First-principles data

Sn2Ni21B20 [I4/mmm] by r2SCAN -> formation energy -0.21 eV per atom
Cu2HgO4 [I41/a] by r2SCAN+U -> formation energy -0.54 eV per atom
AuCo3O6 [P2/m] by r2SCAN+U -> formation energy -0.84 eV per atom
La5Sb2Te [P4/mmm] by r2SCAN -> formation energy -1.25 eV per atom